Computed values

We ran DFT-r2SCAN on AgCuF3 (I4/mcm) and found that its density is 6.07 g/cm³, its energy relative to the most stable decomposition products is 31 meV atom⁻¹ and its cohesive energy per atom is 3.43 eV/atom.